Simulation summary

When Al₆CuTi [Cmmm] is calculated with r2SCAN meta-GGA, the volume of the unit cell (16 atoms) is 248.4 Å³.
We ran DFT (PBEsol) on HgCdZn₂S₃Se [Pm] and found that its volume of the unit cell (8 atoms) is 181.6 Å³.